First-principles data

- Ir6MoTa in P-6m2: r²SCAN unit cell volume 116.7 Å³, number of formula units Z 1